First-principles data

Holes in HoSe2 [P4/nmm] was studied in r²SCAN + SOC (remark: The undoped crystal's own electrons and holes change the coefficient by 10 μV/K or more up to 10²⁰ per cm³ at 300 K, up to 10²¹ at 600 K and up to 10²¹ at 900 K, and the second set's often at heavier doping and lower temperature too. Those values hang on the overlap, and on giving electrons and holes the same relaxation time. r2SCAN can close a real gap), where its S at carrier concentration 1e+18 cm⁻³ and T = 900 K equals 1 μV K⁻¹, its S at carrier concentration 1e+19 cm⁻³ and T = 900 K equals 1 μV K⁻¹, its S at carrier concentration 1e+20 cm⁻³ and T = 900 K equals 1 μV K⁻¹ and its S at carrier concentration 1e+21 cm⁻³ and T = 900 K equals 0 μV K⁻¹. Within r²SCAN + SOC, holes in CdAlSbSe [R3m] (remark: The undoped crystal's own electrons and holes change the coefficient by 10 μV/K or more up to 10¹⁸ per cm³ at 900 K, and the second set's often at heavier doping and lower temperature too. Those values hang on the gap, and on giving electrons and holes the same relaxation time. r2SCAN usually makes a gap too narrow. HSE06 gives these bands a gap of 1.06 eV) is found to have a S at carrier concentration 1e+18 cm⁻³ and T = 900 K of 472 μV K⁻¹, a S at carrier concentration 1e+19 cm⁻³ and T = 900 K of 362 μV K⁻¹, a S at carrier concentration 1e+20 cm⁻³ and T = 900 K of 190 μV K⁻¹ and a S at carrier concentration 1e+21 cm⁻³ and T = 900 K of 80 μV K⁻¹. Within HSE06 + SOC, electrons in SrCrO4 [P21/c] (remark: The electrons are so heavy that they may hop rather than move in bands, which the calculation assumes) is found to have a S at carrier concentration 1e+18 cm⁻³ and T = 900 K of -878 μV K⁻¹, a S at carrier concentration 1e+19 cm⁻³ and T = 900 K of -680 μV K⁻¹, a S at carrier concentration 1e+20 cm⁻³ and T = 900 K of -482 μV K⁻¹ and a S at carrier concentration 1e+21 cm⁻³ and T = 900 K of -282 μV K⁻¹. Holes in CaAg2MgF6 [P21/c] was studied in HSE06 + SOC (remark: The holes are so heavy that they may hop rather than move in bands, which the calculation assumes), where its S at carrier concentration 1e+18 cm⁻³ and T = 900 K equals 918 μV K⁻¹, its S at carrier concentration 1e+19 cm⁻³ and T = 900 K equals 720 μV K⁻¹, its S at carrier concentration 1e+20 cm⁻³ and T = 900 K equals 521 μV K⁻¹ and its S at carrier concentration 1e+21 cm⁻³ and T = 900 K equals 324 μV K⁻¹. Within r²SCAN + SOC, holes in orthorhombic BaSr2O3 [Immm] is found to have a S at carrier concentration 1e+18 cm⁻³ and T = 900 K of 785 μV K⁻¹, a S at carrier concentration 1e+19 cm⁻³ and T = 900 K of 587 μV K⁻¹, a S at carrier concentration 1e+20 cm⁻³ and T = 900 K of 388 μV K⁻¹ and a S at carrier concentration 1e+21 cm⁻³ and T = 900 K of 184 μV K⁻¹. Within HSE06 + SOC, holes in rhombohedral NaTi2(PO4)3 (NTP) [R-3c] is found to have a S at carrier concentration 1e+18 cm⁻³ and T = 900 K of 716 μV K⁻¹, a S at carrier concentration 1e+19 cm⁻³ and T = 900 K of 518 μV K⁻¹, a S at carrier concentration 1e+20 cm⁻³ and T = 900 K of 320 μV K⁻¹ and a S at carrier concentration 1e+21 cm⁻³ and T = 900 K of 130 μV K⁻¹. Within HSE06, holes in orthorhombic PrBO3 (praseodymium orthoborate) [Pnma] is found to have a S at carrier concentration 1e+18 cm⁻³ and T = 900 K of 759 μV K⁻¹, a S at carrier concentration 1e+19 cm⁻³ and T = 900 K of 561 μV K⁻¹, a S at carrier concentration 1e+20 cm⁻³ and T = 900 K of 363 μV K⁻¹ and a S at carrier concentration 1e+21 cm⁻³ and T = 900 K of 173 μV K⁻¹. Holes in orthorhombic Mg3ZnO4 [Cmmm] was studied in HSE06 + SOC, where its S at carrier concentration 1e+18 cm⁻³ and T = 900 K equals 932 μV K⁻¹, its S at carrier concentration 1e+19 cm⁻³ and T = 900 K equals 734 μV K⁻¹, its S at carrier concentration 1e+20 cm⁻³ and T = 900 K equals 536 μV K⁻¹ and its S at carrier concentration 1e+21 cm⁻³ and T = 900 K equals 336 μV K⁻¹. Electrons in HfGeO4 [I41/amd] was studied in r²SCAN + SOC, where its S at carrier concentration 1e+18 cm⁻³ and T = 900 K equals -547 μV K⁻¹, its S at carrier concentration 1e+19 cm⁻³ and T = 900 K equals -351 μV K⁻¹ and its S at carrier concentration 1e+20 cm⁻³ and T = 900 K equals -168 μV K⁻¹. Electrons in NaErS2 [R-3m] was studied in HSE06, where its S at carrier concentration 1e+18 cm⁻³ and T = 900 K equals -675 μV K⁻¹, its S at carrier concentration 1e+19 cm⁻³ and T = 900 K equals -477 μV K⁻¹, its S at carrier concentration 1e+20 cm⁻³ and T = 900 K equals -282 μV K⁻¹ and its S at carrier concentration 1e+21 cm⁻³ and T = 900 K equals -115 μV K⁻¹. Electrons in GaSe [P-6m2] was studied in r²SCAN + SOC, where its S at carrier concentration 1e+18 cm⁻³ and T = 900 K equals -683 μV K⁻¹, its S at carrier concentration 1e+19 cm⁻³ and T = 900 K equals -485 μV K⁻¹, its S at carrier concentration 1e+20 cm⁻³ and T = 900 K equals -292 μV K⁻¹ and its S at carrier concentration 1e+21 cm⁻³ and T = 900 K equals -124 μV K⁻¹. Within HSE06 + SOC, electrons in AgBiS2 [R-3m] is found to have a S at carrier concentration 1e+18 cm⁻³ and T = 900 K of 43 μV K⁻¹, a S at carrier concentration 1e+19 cm⁻³ and T = 900 K of -309 μV K⁻¹, a S at carrier concentration 1e+20 cm⁻³ and T = 900 K of -191 μV K⁻¹ and a S at carrier concentration 1e+21 cm⁻³ and T = 900 K of -80 μV K⁻¹.